Simulation summary

K2W4O13 [P-3], (0001) surface; r²SCAN; surface energy: 0.56 J/m^2
Ni₃Ti deposited on ZrO₂; r²SCAN (remark: a learned potential made the glass; this method failed a lab check: effective work function on HfO₂); metal gate effective work function: 4.134 eV
monoclinic C₁₆H₁₄O₂ [P2₁]; r2SCAN+rVV10; stiffness matrix element C11: 18.8 GPa; stiffness matrix element C12: 8.6 GPa; stiffness matrix element C13: 9.8 GPa; stiffness matrix element C22: 14.6 GPa; stiffness matrix element C23: 10.1 GPa; stiffness matrix element C33: 19.6 GPa
tetragonal La-Rh-Al compound LaRhAl₃ [I4mm]; r²SCAN; enthalpy of formation: -0.73 eV per atom
La3YO6 [Ia-3]; HSE; calculated band-gap energy: 4.55 eV
hexagonal copper zinc arsenide (CuZnAs) [P6₃mc], +2.4% biaxial strain in the (11-20) plane, other dimensions held; PET-MAD-S 1.6 (machine-learned potential); lowest ω_opt(Γ) (< 0 if imaginary): 34.24 1/cm
orthorhombic Sn₃Te₂S [Immm], (101)-oriented surface, top layer Sn, then Te; r2SCAN+rVV10; surface energy: 0.37 J/m^2
rhombohedral Hf-Mn-Fe compound Hf₂Mn₃Fe [R3̄m], +2% uniaxial strain along [0001]; HSEsol (remark: doubtful); mean atomic volume: 16.9 Å³ per atom
trigonal magnesium aluminum silicide (MgAl₂Si₂) [P3̄m1], Al_Mg–Mg_Al double antisite, charge: 0; r²SCAN; E_f (close antisite pair): 1.14 eV
orthorhombic Sr-Ir-Al compound SrIrAl₂ [Cmcm]; r²SCAN; stiffness matrix element C44: 29.3 GPa; stiffness matrix element C55: 68.0 GPa; stiffness matrix element C66: 21.7 GPa
hexagonal SrZnOSe [P6₃mc], at 300 K; r²SCAN; κ_L ∥ a (within one 100 nm grain): 4.3 W/mK; phonon thermal conductivity in the b direction inside one 100 nm grain: 4.3 W/mK; c-axis lattice thermal conductivity of a single 100 nm grain: 2.3 W/mK
Al-for-Ge/Si substitution at the PtSi(110)/Si₀.₅Ge₀.₅(111) heterointerface, 1.25×10¹⁴ per cm²; r²SCAN (remark: an idealized interface; this method failed its lab check); site energy w.r.t. the main interface site (substituting for Si, 4th PtSi atomic layer): 0.00 eV; substitutional impurity energy on the silicon site in the bulk region of PtSi, referenced to the principal interface site: -0.09 eV
monoclinic iron titanium oxide (Fe₂Ti₂O₇) [C2/m]; r2SCAN+U; stiffness matrix element C44: 35.0 GPa; stiffness matrix element C55: 55.2 GPa; stiffness matrix element C66: 52.0 GPa; stiffness matrix element C15: 6.7 GPa; stiffness matrix element C25: 17.6 GPa; stiffness matrix element C35: -3.2 GPa
Ag₃AsSe₃ (112̄0) deposited on RbDyO₂ (101̄4); r2SCAN+rVV10; interfacial work of separation: 0.71 J/m^2; minimum distance across the interface d_min: 2.09 Å; interfacial dipole energy: 1.63 eV
orthorhombic barium chromium nitride (BaCrN₃) [Cmcm]; r2SCAN+SOC; Cr orbital magnetic moment (spin quantization axis along b): -0.008 Bohr magnetons; orbital moment μ_L of Cr for spins parallel to the a axis: -0.014 Bohr magnetons
monoclinic Cu-Ag compound Cu₃Ag [C2/c]; r²SCAN; enthalpy of formation: 0.10 eV per atom
NaCP [Cm], at 0.5 GPa; LDA; calculated band-gap energy: 0.88 eV
tetragonal Zr-Mn-Pt compound ZrMnPt₂ [I4/mmm]; r²SCAN; size of the Mn NMR quadrupolar coupling C_Q: 2.28 MHz; maximum manganese nuclear quadrupole resonance (NQR) frequency: 0.684 MHz
Y2GeP [Cmcm]; r²SCAN; reflectance dip wavelength: 580 nm; minimum reflectance of the dip: 33 %
monoclinic lead tungsten oxide (Pb₂WO₅) [C2/m], n-type conduction; r2SCAN+SOC; 900 K Seebeck coefficient when doped to 1e+18 carriers per cubic centimeter: -659 μV K⁻¹; 900 K Seebeck coefficient when doped to 1e+19 carriers per cubic centimeter: -461 μV K⁻¹; 900 K Seebeck coefficient when doped to 1e+20 carriers per cubic centimeter: -264 μV K⁻¹; 900 K Seebeck coefficient when doped to 1e+21 carriers per cubic centimeter: -82 μV K⁻¹
monoclinic KNiSbO₄ [Cm]; r2SCAN+U; mean atomic volume: 14.4 Å³ per atom
orthorhombic rubidium holmium copper sulfide (RbHo₂Cu₃S₅) [Cmcm]; r²SCAN; band center of the strongest IR absorption: 210 1/cm; infrared intensity I_IR of the strongest IR-active phonon: 812 km/mol; infrared intensity sum: 3170 km/mol; highest polar longitudinal optical phonon frequency: 349 1/cm
hexagonal chromium zinc carbide (Cr₂ZnC) [P6₃/mmc]; r²SCAN; interband ε_2 at 3 eV: 15; interband ε_2 at 5 eV: 11
Zn₀.₇₅Mg₀.₂₅Se/ZnSe heterostructure, (001) orientation, at the in-plane lattice constant of ZnSe; HSE06+SOC; conduction band offset ΔE_c (positive if lower in Zn₀.₇₅Mg₀.₂₅Se): -0.0308 eV; valence band offset ΔE_v (positive if lower in ZnSe): -0.189 eV; calculated band gap E_g of Zn₀.₇₅Mg₀.₂₅Se: 2.54 eV; calculated band gap E_g of ZnSe: 2.32 eV